First-principles data

r²SCAN predicts that NiCoLaAs₂ in I4̄m2, tetragonal has a nearest-neighbour bond length d(Co–As) of 2.35 Å, a nearest-neighbour bond length d(Ni–As) of 2.35 Å and a nearest-neighbour bond length d(La–As) of 3.21 Å.

r²SCAN predicts that Hg₃Li₈ in R3̄m, rhombohedral has a nearest-neighbour bond length d(Li–Hg) of 2.76 Å and a closest Li–Li contact distance of 2.78 Å.

r²SCAN+rVV10 predicts that RuHF₆ in P1̄, triclinic has a nearest-neighbour bond length d(H–F) of 1.14 Å and a nearest-neighbour bond length d(Ru–F) of 1.84 Å.

r²SCAN gives Cu₂CaO₄ in Pbcm, orthorhombic a nearest-neighbour bond length d(Cu–O) of 1.81 Å and a nearest-neighbour bond length d(Ca–O) of 2.33 Å.